First-principles data

According to r2SCAN, SrHSCl [P63mc] has a conventional cell volume (8 atoms) of 215.2 Å³.

According to r2SCAN, YbIrSb [Pnma] has a conventional cell volume (12 atoms) of 252.5 Å³ and a volume per atom of 21.04 Å³.

At the PET-OMat-S (machine-learned potential) level, Ir2Pd2Si3Ge [Pm] shows a conventional cell volume of 121.2 Å³ and a number of formula units Z of 1.

At the MACE-MPA-0 (machine-learned potential) level, TiC3O8 [Cmmm] (remark: doubtful: it relaxed to a cell whose proportions differ from the given one's by over 8%) shows a conventional cell volume (24 atoms) of 241.8 Å³ and a volume per atom of 10.07 Å³.

According to SCAN+rVV10, ZnHgS2 [P-4m2] has a conventional cell volume of 88.36 Å³ and a number of formula units Z of 1.

At the HSE06 level, InGaP2 [P3m1] shows a conventional cell volume of 274.5 Å³ and a number of formula units Z of 3.

At the rVV10 level, SrCdAsI [R-3m] shows a conventional cell volume (hexagonal axes, 24 atoms) of 794.2 Å³.

According to r2SCAN+D3(BJ), SrZrO2Se [P4/mmm] has a conventional cell volume of 93.77 Å³ and a number of formula units Z of 1.

At the BEEF-vdW level, 3R-indium monoselenide shows a conventional cell volume (hexagonal axes) of 397.1 Å³ and a number of atoms in the cell of 12.

According to r2SCAN, K2In2GeO6 [C2/m] has a conventional cell volume (Z = 2) of 319.9 Å³ and a volume per atom of 14.54 Å³.

At the r2SCAN+D3(BJ) level, Mg6AuGa [I4/mmm] shows a conventional cell volume of 311.4 Å³ and a number of formula units Z of 2.

At the LDA level, BaGd [Pm-3m] shows a conventional cell volume of 77.24 Å³ and a number of atoms in the cell of 2.

At the PET-OMat-S (machine-learned potential) level, Cr3Si-type Mo3Pt shows a conventional cell volume of 125.3 Å³, a number of formula units Z of 2 and a volume per atom of 15.66 Å³.

According to r2SCAN+rVV10, SrPdF5 [C2/c] has a conventional cell volume of 366.8 Å³, a number of atoms in the cell of 28 and a volume per atom of 13.10 Å³.

At the r2SCAN level, K2Ba4W2O11 [P1] shows a conventional cell volume (19 atoms) of 329.7 Å³ and a volume per atom of 17.35 Å³.

According to r2SCAN, YTiN [Cmcm] has a conventional cell volume (12 atoms) of 194.0 Å³ and a volume per atom of 16.17 Å³.

According to HSEsol, PbHgIn2Se4 [I422] has a conventional cell volume of 422.4 Å³ and a number of atoms in the cell of 16.

According to HSE06, magnesium sulphide [P6_3mc] has a conventional cell volume (32 atoms) of 723.8 Å³ and a volume per atom of 22.62 Å³.

At the PET-OMat-S (machine-learned potential) level, zirconium monogermanide [Cmcm] shows a conventional cell volume of 152.6 Å³, a number of formula units Z of 4 and a volume per atom of 19.08 Å³.

At the SevenNet-l3i5 (machine-learned potential) level, NiSi [Pmmm] shows a conventional cell volume (2 atoms) of 22.26 Å³ and a volume per atom of 11.13 Å³.

According to r2SCAN, LuSc2Co3C6 [C2] has a conventional cell volume (24 atoms) of 257.4 Å³.

At the GFN1-xTB (tight binding) level, Ga4PAs3 [P-4m2] shows a conventional cell volume (8 atoms) of 188.9 Å³.

According to rev-vdW-DF2, AsSeBr [P2_1/m] has a conventional cell volume (Z = 2) of 161.6 Å³.

At the optB88-vdW level, uranium diarsenide [P4/nmm] shows a conventional cell volume (Z = 2) of 128.6 Å³.

At the SOGGA11 level, In3Al2As2Sb3 [R3m] shows a conventional cell volume (hexagonal axes) of 903.5 Å³ and a number of formula units Z of 3.

According to r2SCAN, MgCr3VTe8 [R3m] has a conventional cell volume (hexagonal axes, Z = 3) of 1088 Å³.

At the r2SCAN+rVV10 level, K2CaPbO4 [P2/m] shows a conventional cell volume (Z = 1) of 124.0 Å³.

At the PBEsol level, NbCu [P6_3/mmc] shows a conventional cell volume (Z = 2) of 63.77 Å³.

At the r2SCAN level, SrPt2Sn2 [P4/nmm] shows a conventional cell volume (10 atoms) of 231.8 Å³.

At the HSE06+D3 level, Na2SrGeS4 [R3c] shows a conventional cell volume (hexagonal axes, 144 atoms) of 3154 Å³ and a volume per atom of 21.90 Å³.

At the PBEsol level, CaB2HfO6 [R-3c] shows a conventional cell volume (hexagonal axes) of 675.7 Å³ and a number of atoms in the cell of 60.

At the r2SCAN+rVV10 level, Mg3GeTe [P4/nmm] shows a conventional cell volume (10 atoms) of 256.1 Å³.